crystal & symmetry & theory & remark & result \\
\hline
CdZn2O3 & Cc & r²SCAN with spin–orbit coupling & The undoped crystal's own electrons and holes change the coefficient by 10 μV/K or more up to 10¹⁸ per cm³ at 600 K and up to 10¹⁹ at 900 K, and the second set's often at heavier doping and lower temperature too. Those values, of which some even have their sign reversed, hang on the gap, and on giving electrons and holes the same relaxation time. r2SCAN usually makes a gap too narrow. HSE06 gives these bands a gap of 1.72 eV & intrinsic conductivity per unit relaxation time (σ/τ) along the best-conducting principal axis at room temperature 4.9e-05 ×10¹⁸ per Ω m s; intrinsic conductivity per unit relaxation time (σ/τ) along the best-conducting principal axis at T = 600 K 0.033 ×10¹⁸ per Ω m s; intrinsic conductivity per unit relaxation time (σ/τ) along the best-conducting principal axis at T = 900 K 0.36 ×10¹⁸ per Ω m s; electrical conductivity divided by relaxation time (undoped, second-best conducting axis, 300 K) 4.7e-05 ×10¹⁸ per Ω m s; electrical conductivity divided by relaxation time (undoped, second-best conducting axis, 600 K) 0.032 ×10¹⁸ per Ω m s; electrical conductivity divided by relaxation time (undoped, second-best conducting axis, 900 K) 0.35 ×10¹⁸ per Ω m s \\
EuB2O4 & Pbcn & DFT-r2SCAN & - & r.m.s. amplitude of vibration of europium parallel to the a axis at 298 K 0.085 Å; root mean square displacement (RMSD) of Eu along the crystallographic b axis at 298 K 0.084 Å; root mean square atomic displacement (Eu, ∥ c, 298 K) 0.097 Å; r.m.s. amplitude of vibration of boron parallel to the a axis at 298 K 0.078 Å; root mean square displacement (RMSD) of B along the crystallographic b axis at 298 K 0.071 Å; root mean square atomic displacement (B, ∥ c, 298 K) 0.123 Å \\